Computed values

LaCuP₂ [P4/nmm, tetragonal] / r²SCAN / La 5d orbital occupancy per atom: 2.2 / La 4f orbital occupancy per atom: 0.2 / occupied La 4f band center relative to the Fermi level: -1.85 eV / Cu 3d orbital occupancy per atom: 9.7 / occupied Cu 3d band center relative to the Fermi level: -3.13 eV / P 3p orbital occupancy per atom: 3.7
Zr(PO₄)F [C2/c, monoclinic], Zr interstitial / r²SCAN with HSE06 band edges (remark: further charges may be stable) / number of unpaired spins in charge state +4: 0.00 / number of unpaired spins in charge state +3: 1 / number of unpaired spins in charge state +2: 0.00 / number of unpaired spins in charge state +1: 1
Hf₂Pt₂ZnHg [C2/m, monoclinic], +1.6% biaxial strain in the (001) plane / GGA-PBEsol (remark: without LO-TO splitting) / maximum zone-center phonon frequency (no LO-TO splitting): 208 cm^-1
Nb2FePd [P4/mmm], (110) surface, 7.9 Å film / TM / calculated E_gap: 0.0 eV
Al₄P₂AsSb [P3m1, trigonal] / WC / calculated E_g^dir: 0.445 eV
SnS [P4/m], Se substituting for S (site 1 of 2), 1 in 16 / rVV10 / calculated widest band gap in the vicinity of the Fermi level: 0.375 eV / calculated HOMO-LUMO gap: 0.375 eV [measured: undoped SnS (phase not stated): band gap 1.11 eV (single crystal, 77 K, indirect, infrared transmission)]
ScTiCu₄GaAl [P4/mmm, tetragonal] / LDA / average DOS within approximately ±0.4 eV of the Fermi level: 0.319 states/eV per atom
Ta5Rh2 [I4/mmm] / LDA (remark: doubtful: it includes the strain energy of another functional's geometry) / heat of formation: -0.2 eV/atom
LaMo₂Ge₂C [P4/mmm, tetragonal] / r²SCAN / heat of formation: -0.5 eV/atom
Mg₂ScSn [P4/mmm, tetragonal], +1.2% biaxial strain in the (001) plane / WC / average DOS within approximately ±0.2 eV of the Fermi level: 0.387 states/eV per atom / mean carrier speed at the Fermi energy: 6.271 10⁵ m/s / ΔE vs. the undeformed cell: 2.726 meV per atom / avg. in-plane stress (+ = tension): 1.661 GPa
amorphous B-Si (25 at.% Si, balance B, ρ = 2.494 g/cm³) / r²SCAN+rVV10 (remark: a learned potential made the glass; this method failed its lab check; its conductivities tend to be low) / k_AF (T = 100 K): 0.433 W/(m K) / k_AF (T = 150 K): 0.672 W/(m K) / k_AF (T = 200 K): 0.839 W/(m K) / k_AF (T = 250 K): 0.952 W/(m K) / k_AF (T = 400 K): 1.12 W/(m K) / k_AF (T = 500 K): 1.18 W/(m K)
W₈Hg [I4/mmm, tetragonal] / HISS / calculated E_gap: 0.0 eV
Y₀.₇₅La₁.₂₅O₃ [Ia3̄, cubic], random-alloy phase / HSE / calculated band gap in the presence of spin-orbit coupling: 5.03 eV / calculated direct gap E_g^dir: 5.23 eV / calculated band gap bowing parameter: 0.69 eV
La₂PtCu [Amm2, orthorhombic] / HSE (remark: without LO-TO splitting) / maximum zone-center phonon frequency (no LO-TO splitting): 133 cm^-1
Hf/AlSb (001) / r²SCAN with HSE06 band edges (remark: this method failed a lab check: a barrier's change between two contacts on one III–V crystal; this method failed a lab check: a barrier's change between two nitrides or other such compounds on Si or Ge) / Schottky barrier height for electrons: 0.929 eV / Schottky barrier height for holes: 0.643 eV
CuMgO₂ [I4₁/amd, tetragonal] / r²SCAN / electron effective mass in the ab plane: 1.9 m_0